DFT results

| compound | symmetry | functional | result |
|---|---|---|---|
| C9H10EuN3O9 | #2 | r²SCAN+rVV10 shifted to the HSE06 gap | index of refraction at 46° to the a-axis for a wavelength of 589 nm 1.54; 589 nm refractive index for polarization 20° off the c-axis 1.79; index of refraction at 56° to the a-axis for a wavelength of 589 nm 1.87 |
| C12H8CdN4O2 | P21/c | r²SCAN+rVV10 shifted to the HSE06 gap | index of refraction at 40° to the a-axis for a wavelength of 589 nm 1.67; 589 nm refractive index for polarization 37° off the c-axis 2.00; refractive index nb at 589 nm 2.20 |
| RaBiPtO6 | P312 | r²SCAN shifted to the HSE06 gap | refractive index perpendicular to the c axis at 589 nm 1.58; index of refraction for c-polarized light (589 nm) 2.16 |
| NiCo5O12 | P-1 | r²SCAN+U+rVV10 shifted to the HSE06 gap | refractive index along c* at a wavelength of 589 nm 2.72; index of refraction at 60° to the a-axis for a wavelength of 589 nm 3.61; RI at 589 nm (vibration direction 30° from b) 3.63 |
| Sr3Ir2O9 | R-3c | r²SCAN shifted to the HSE06 gap | refractive index perpendicular to the c axis at 589 nm 2.91; index of refraction for c-polarized light (589 nm) 3.28 |
| MgMnTeO6 | #163 | r²SCAN+U shifted to the HSE06 gap | refractive index perpendicular to the c axis at 589 nm 2.20; index of refraction for c-polarized light (589 nm) 2.00 |
| CoInF6 | #2 | r²SCAN+U shifted to the HSE06 gap | RI at 589 nm (vibration direction 58° from b) 1.56; RI at 589 nm (vibration direction 38° from b) 1.59; 589 nm refractive index for polarization 24° off the c-axis 1.60 |
| RbSmCdSe3 | #63 | r²SCAN+rVV10 shifted to the HSE06 gap | refractive index n along [100] at λ = 589 nm 2.54; refractive index nb at 589 nm 2.40; index of refraction for c-polarized light (589 nm) 2.54 |
| strontium stannate | #74 | r²SCAN shifted to the HSE06 gap | refractive index n along [100] at λ = 589 nm 1.95; refractive index nb at 589 nm 1.96; index of refraction for c-polarized light (589 nm) 1.97 |
| C2H13NO12Se2U | #2 | r²SCAN+rVV10 shifted to the HSE06 gap | refractive index n along [100] at λ = 589 nm 1.65; index of refraction for c-polarized light (589 nm) 1.67; RI at 589 nm (⊥ ac plane) 1.70 |
| BiAsO3 | P21/c | r²SCAN shifted to the HSE06 gap + SOC | refractive index nb at 589 nm 2.33; index of refraction at 24° to the a-axis for a wavelength of 589 nm 2.38; 589 nm refractive index for polarization 57° off the c-axis 2.42 |
| C9H7NO4 | #4 | r²SCAN+rVV10 shifted to the HSE06 gap | index of refraction at 19° to the a-axis for a wavelength of 589 nm 1.65; refractive index nb at 589 nm 2.01; 589 nm refractive index for polarization 11° off the c-axis 2.27 |
| C10H21NO7 | #4 | r²SCAN+rVV10 shifted to the HSE06 gap | index of refraction at 38° to the a-axis for a wavelength of 589 nm 1.54; 589 nm refractive index for polarization 38° off the c-axis 1.59; refractive index nb at 589 nm 1.60 |
| CsMnSeBr6 | #1 | r²SCAN+U+rVV10 shifted to the HSE06 gap | 589 nm refractive index for polarization 41° off the c-axis 1.67; index of refraction at 40° to the a-axis for a wavelength of 589 nm 2.45; RI at 589 nm (vibration direction 33° from b) 2.52 |
| RbTlPdBr4 | Pmmm | r²SCAN+rVV10 shifted to the HSE06 gap | refractive index n along [100] at λ = 589 nm 1.85; refractive index nb at 589 nm 2.16; index of refraction for c-polarized light (589 nm) 2.12 |
| C6H6O6U | #58 | r²SCAN+rVV10 shifted to the HSE06 gap | refractive index n along [100] at λ = 589 nm 1.81; refractive index nb at 589 nm 1.86; index of refraction for c-polarized light (589 nm) 1.67 |